At the TASK level, trigonal Co2PtNi3 (space group No. 156) (-3.6% biaxial strain in the (0001) plane) shows a density of electronic states g(E) within roughly 0.2 eV on either side of the Fermi level of 0.965 states/eV per atom, an electron spin polarization in an energy window around E_F of -75.24 % and a largest on-site spin moment of 1.974 Bohr magnetons.
According to r2SCAN+rVV10 shifted to the HSE06 gap, tetragonal K5Se3 (space group No. 87) has a long-wavelength index of refraction of 1.93, an ion-clamped dielectric constant of 3.73, a n at 589 nm of 2.01, a long-wavelength birefringence of 0.129, a Δn(589 nm) of 0.184 and an absorption threshold for vertical transitions at α = 1 μm⁻¹ of 3.59 eV.